DFT results

1. BaMnS2 [Pnma]: r2SCAN+rVV10 electron mass (along b) 0.45 m_e, electron mass (along c) 0.86 m_e, electron mass (along a) 1.2 m_e
2. LaMoB4 [Pbam]: DFT (r2SCAN) electron mass (along a) 0.58 m_e, electron mass (along b) 0.65 m_e, electron mass (along c) 0.78 m_e
3. Tl2Ag2HgF6 [C2/m]: DFT (r2SCAN) electron mass (at 5° from the normal to the bc plane) 0.66 m_e, electron mass (along b) 0.90 m_e, electron mass (at 5° from c) 1.7 m_e
4. K2PO2N [Cmcm]: DFT (r2SCAN) electron mass (along a) 0.46 m_e, electron mass (along b) 0.53 m_e, electron mass (along c) 0.62 m_e
5. GdHSe [P-6m2]: DFT (r2SCAN) electron mass (in the ab plane) 0.36 m_e, electron mass (along c) 0.80 m_e
6. CsAgYBr6 [C2]: r2SCAN+rVV10 electron mass (along b) 8.2 m_e, electron mass (at 2° from the normal to the bc plane) 20 m_e, electron mass (at 2° from c) 28 m_e
7. Ag2FeInO4 [P-3m1]: r2SCAN+U electron mass (in the ab plane) 0.49 m_e, electron mass (along c) 0.33 m_e
8. ZnNiGaO4 [C2/c]: r2SCAN+U electron mass (at 5° from a) 1.0 m_e, electron mass (along b) 1.1 m_e, electron mass (at 5° from the normal to the ab plane) 1.3 m_e
9. Na2YScO4 [P2/m]: DFT (r2SCAN) electron mass (at 8° from a) 0.92 m_e, electron mass (along b) 1.1 m_e, electron mass (at 8° from the normal to the ab plane) 1.9 m_e
10. Rb2KOsO4 [I4/mmm]: DFT (r2SCAN) electron mass (in the ab plane) 10 m_e, electron mass (along c) 19 m_e
11. Sr3Cu2O5 [Immm]: DFT (r2SCAN) electron mass (along b) 2.1 m_e, electron mass (along c) 10 m_e, electron mass (along a) 27 m_e
12. SrSO4 [P6_422]: DFT (r2SCAN) electron mass (in the ab plane) 0.62 m_e, electron mass (along c) 0.64 m_e